Simulation summary

compound; symmetry; functional; result
monoclinic Pd-Ag-Cu-In compound Pd₄AgCuIn₂; No. 6; r²SCAN; "volume of the conventional unit cell 127.7 Å³; number of formula units Z 1"
VSeSH; Pm; optB88-vdW; unit cell volume (Z = 2) 117.2 Å³
trigonal Bi₈Se₃Te; No. 156; LDA; "unit cell volume 368.0 Å³; number of atoms in the cell 12"
orthorhombic Ga₂NCl; No. 31; LDA; cell volume (8 atoms) 133.0 Å³
Ge3As2Se6; R-3m; optB86b-vdW; "conventional cell volume (hexagonal axes) 746.5 Å³; number of formula units Z 3"
orthorhombic GeSi₅C₂; No. 38; PBEsol; unit cell volume (16 atoms) 239.4 Å³
ScInAl2N4; P2/m; PBEsol; "unit cell volume 80.67 Å³; number of formula units Z 1"
PbGe2SeTe2; Immm; PET-OMat-S (machine-learned potential); volume of the unit cell (Z = 2) 338.5 Å³
monoclinic Ge₄SOSeTe; No. 6; rVV10; "unit-cell volume 192.1 Å³; number of formula units Z 1"
B32 GaLi; -; PBEsol; "unit cell volume 232.7 Å³; number of formula units Z 8; volume per atom 14.55 Å³"
tetragonal Ca-Zr-Ir compound CaZrIr₂; No. 123; r²SCAN; cell volume V (4 atoms) 75.32 Å³
tetragonal Ni-Al compound Ni₁₅Al₄; No. 123; EAM (force field); "volume of the conventional unit cell 217.3 Å³; number of formula units Z 1"
orthorhombic manganese platinum oxide (MnPt₂O₆); No. 58; r²SCAN+U; cell volume (18 atoms) 185.0 Å³
tetragonal yttrium bismuth vanadium oxide (YBiV₂O₈); No. 119; PET-OMat-S (machine-learned potential); unit-cell volume (Z = 2) 343.3 Å³
cubic TiCaO₃; -; rigid-ion Morse (force field); unit cell volume (5 atoms) 56.97 Å³
cubic Am₄AsP₃; No. 221; PBEsol; "volume of the unit cell 183.2 Å³; number of formula units Z 1"